TiAl3-type TaPd<sub>3</sub>
functional: rev-vdW-DF2
conventional cell volume: 122.0 Å³
number of atoms in the cell: 8

rhombohedral graphite (C)
functional: GFN1-xTB (tight binding)
unit cell volume (hexagonal axes, 6 atoms): 51.31 Å³

orthorhombic BP (space group Fmm2)
functional: rev-vdW-DF2
unit cell volume (8 atoms): 131.1 Å³

orthorhombic InB<sub>4</sub>N<sub>5</sub> (space group Imm2)
functional: r2SCAN meta-GGA
unit cell volume (Z = 2): 146.9 Å³

AgAlTiSe4 (space group I-4)
functional: DFT (PBEsol)
cell volume (14 atoms): 351.6 Å³
volume per atom: 25.11 Å³

rhombohedral In<sub>2</sub>Al<sub>5</sub>As<sub>5</sub>Sb<sub>2</sub> (space group R3m)
functional: r2SCAN meta-GGA
conventional cell volume (hexagonal axes): 1101 Å³
number of atoms in the cell: 42

rhombohedral Sc<sub>2</sub>SiSe (space group R-3m)
functional: optB88-vdW
cell volume (hexagonal axes, Z = 3): 247.0 Å³
volume per atom: 20.58 Å³

trigonal CdZnSe<sub>2</sub> (space group P3m1)
functional: r2SCAN meta-GGA
cell volume: 102.9 Å³
number of formula units Z: 1
volume per atom: 25.74 Å³

Mg2RuIn (space group P63/mmc)
functional: r2SCAN meta-GGA
unit cell volume (8 atoms): 154.5 Å³
volume per atom: 19.31 Å³

monoclinic Mg<sub>2</sub>GeSn<sub>3</sub>O<sub>6</sub> (space group Cm)
functional: HSE06 hybrid DFT
volume of the unit cell (24 atoms): 417.3 Å³

rhombohedral MnCo<sub>5</sub>Be<sub>2</sub> (space group R-3m)
functional: r2SCAN meta-GGA
conventional cell volume (hexagonal axes, Z = 3): 242.9 Å³

SrCaAg3In (space group Cm)
functional: DFT (PBEsol)
unit cell volume (Z = 2): 292.6 Å³

hexagonal KBaPd<sub>6</sub> (space group P-6m2)
functional: r2SCAN meta-GGA
conventional cell volume: 477.1 Å³
number of formula units Z: 3
volume per atom: 19.88 Å³

rhombohedral ScZnAlO<sub>4</sub> (space group R3m)
functional: DFT (PBEsol)
cell volume (hexagonal axes): 226.6 Å³
number of formula units Z: 3
volume per atom: 10.79 Å³

schreibersite (Fe<sub>3</sub>P)
functional: optB86b-vdW
cell volume V: 350.7 Å³
number of atoms in the cell: 32

monoclinic HgPu(PO<sub>4</sub>)<sub>2</sub> (space group C2/m)
functional: r²SCAN+U
unit cell volume (Z = 2): 376.8 Å³
volume per atom: 15.70 Å³

cubic LiNbFeSn (space group F-43m)
functional: DFT (PBEsol)
unit-cell volume (16 atoms): 225.2 Å³

WGaBiO6 (space group P-31c, No. 163)
functional: r2SCAN meta-GGA
volume of the unit cell (18 atoms): 228.2 Å³

monoclinic MgMoO<sub>4</sub> (space group C2/c)
functional: r2SCAN meta-GGA
unit cell volume (24 atoms): 272.1 Å³

tetragonal Sr<sub>2</sub>NbTiO<sub>6</sub> (space group P4/mmm)
functional: DFT-LDA
unit-cell volume (10 atoms): 120.5 Å³

monoclinic Pb<sub>3</sub>SnS<sub>2</sub>Se<sub>2</sub> (space group C2/m)
functional: DFT (PBEsol)
unit cell volume (16 atoms): 423.3 Å³
volume per atom: 26.46 Å³

orthorhombic WPt<sub>3</sub> (space group Pmmn)
functional: DFT (PBEsol)
unit cell volume (Z = 2): 120.1 Å³
volume per atom: 15.01 Å³

orthorhombic Y<sub>6</sub>Ag<sub>5</sub>Sn (space group Immm)
functional: r2SCAN meta-GGA
conventional cell volume: 585.4 Å³
number of formula units Z: 2

orthorhombic ZrGeO<sub>4</sub> (space group Cmmm)
functional: r2SCAN meta-GGA
volume of the unit cell: 133.8 Å³
number of atoms in the cell: 12